Simulation summary

HfSn2SSe5 in P3m1, +1.5% uniaxial strain along [1-100] / PET-OMat-S+D3(BJ) (machine-learned potential) / energy difference ΔE with respect to the unstrained lattice: 1.732 meV per atom / applied uniaxial stress (σ > 0 for tension): 1.497 GPa
Na2Pd3O4 in Immm, +2% uniaxial strain along [001], other dimensions held / BLYP / energy difference ΔE with respect to the unstrained lattice: 1.432 meV per atom / applied uniaxial stress (σ > 0 for tension): 1.933 GPa
Na2HgSnS2Te2 in Fmm2, +0.5% uniaxial strain along [001] / r²SCAN / energy difference ΔE with respect to the unstrained lattice: 0.052 meV per atom / applied uniaxial stress (σ > 0 for tension): 0.102 GPa
TaPt in Pmma, -1% uniaxial strain along [001] / EAM (force field) (remark: doubtful: it relaxed to a cell whose proportions differ from the given one's by over 8%) / energy difference ΔE with respect to the unstrained lattice: 0.707 meV per atom / applied uniaxial stress (σ > 0 for tension): -1.362 GPa
CaB2F8 in P-3m1, +1.6% biaxial strain in the (0001) plane / DFT-LDA / energy difference ΔE with respect to the unstrained lattice: 1.983 meV per atom / mean in-plane stress σ∥ (positive = tensile): 1.872 GPa
ordered Si0.5Ge0.5Cl2 in Pmn21, +1% biaxial strain in the (100) plane / r2SCAN+D3(BJ) / energy difference ΔE with respect to the unstrained lattice: 0.286 meV per atom / mean in-plane stress σ∥ (positive = tensile): 0.160 GPa
trigonal Se in P3121, +2.25% shear strain between [0001] and [1-100] / DFT-LDA (remark: doubtful: it relaxed to a cell whose proportions differ from the given one's by over 8%) / energy difference ΔE with respect to the unstrained lattice: 1.778 meV per atom / shear stress component: 1.174 GPa
Ga4AlBAs6 in P3m1, +2% biaxial strain in the (11-20) plane / vdW-DF2 / energy difference ΔE with respect to the unstrained lattice: 6.514 meV per atom / mean in-plane stress σ∥ (positive = tensile): 2.102 GPa
K3Na6As2P in Immm, +1.5% biaxial strain in the (010) plane / PET-OMat-S (machine-learned potential) / energy difference ΔE with respect to the unstrained lattice: 1.172 meV per atom / mean in-plane stress σ∥ (positive = tensile): 0.494 GPa
B3N2P in Imm2, -1% biaxial strain in the (100) plane / SCAN+rVV10 / energy difference ΔE with respect to the unstrained lattice: 3.922 meV per atom / mean in-plane stress σ∥ (positive = tensile): -7.951 GPa
In4Ga3P3As4 in R3m, +1.5% uniaxial strain along [0001] / r²SCAN / energy difference ΔE with respect to the unstrained lattice: 2.109 meV per atom / applied uniaxial stress (σ > 0 for tension): 1.812 GPa
Ba6SSe3Te2 in C2/m, -1.6% biaxial strain in the (100) plane / r²SCAN / energy difference ΔE with respect to the unstrained lattice: 6.378 meV per atom / mean in-plane stress σ∥ (positive = tensile): -1.640 GPa
rock-salt tantalum monocarbide in Fm-3m, -1.5% biaxial strain in the (110) plane / PET-OMat-S (machine-learned potential) / energy difference ΔE with respect to the unstrained lattice: 9.722 meV per atom / mean in-plane stress σ∥ (positive = tensile): -9.473 GPa
zinc silicate (Zn2SiO4) in I-42m, -0.5% uniaxial strain along [001] / r²SCAN / energy difference ΔE with respect to the unstrained lattice: 0.059 meV per atom / applied uniaxial stress (σ > 0 for tension): -0.227 GPa
ZrNb2ReS8 in P3m1, -0.8% biaxial strain in the (0001) plane / HSE06+D3(BJ) (remark: doubtful) / energy difference ΔE with respect to the unstrained lattice: 1.905 meV per atom / mean in-plane stress σ∥ (positive = tensile): -2.097 GPa
La3AuS6 in P-1, -3.6% biaxial strain in the (001) plane, other dimensions held / r2SCAN+SOC / energy difference ΔE with respect to the unstrained lattice: 36.42 meV per atom / mean in-plane stress σ∥ (positive = tensile): -6.770 GPa
gupeiite (triiron silicide), -3.6% uniaxial strain along [110], other dimensions held / r²SCAN (remark: doubtful) / energy difference ΔE with respect to the unstrained lattice: 15.66 meV per atom
Rb2PtSe2 in Immm, +2.4% biaxial strain in the (100) plane / r²SCAN / energy difference ΔE with respect to the unstrained lattice: 5.895 meV per atom / mean in-plane stress σ∥ (positive = tensile): 1.272 GPa
BaAl2SiSe6 in P1, +1.2% biaxial strain in the (010) plane / r²SCAN / energy difference ΔE with respect to the unstrained lattice: 1.347 meV per atom / mean in-plane stress σ∥ (positive = tensile): 0.659 GPa
MoSi4C5 in R3m, -1% biaxial strain in the (0001) plane / MACE-MPA-0 (machine-learned potential) / energy difference ΔE with respect to the unstrained lattice: 3.021 meV per atom / mean in-plane stress σ∥ (positive = tensile): -4.496 GPa
Ga7N2P2As3 in R3m, +1.5% biaxial strain in the (0001) plane, other dimensions held / GFN1-xTB (tight binding) / energy difference ΔE with respect to the unstrained lattice: 4.537 meV per atom / mean in-plane stress σ∥ (positive = tensile): 2.296 GPa
Li3N in P6/mmm, +2% biaxial strain in the (0001) plane / DFT-LDA / energy difference ΔE with respect to the unstrained lattice: 4.521 meV per atom / mean in-plane stress σ∥ (positive = tensile): 3.212 GPa
ordered Ga0.5Al0.5BN2 in Amm2, +1.6% biaxial strain in the (001) plane, other dimensions held / r²SCAN / energy difference ΔE with respect to the unstrained lattice: 7.306 meV per atom / mean in-plane stress σ∥ (positive = tensile): 9.153 GPa
rock-salt BaO in Fm-3m, +0.5% biaxial strain in the (110) plane / GGA-PBEsol / energy difference ΔE with respect to the unstrained lattice: 0.384 meV per atom / mean in-plane stress σ∥ (positive = tensile): 0.685 GPa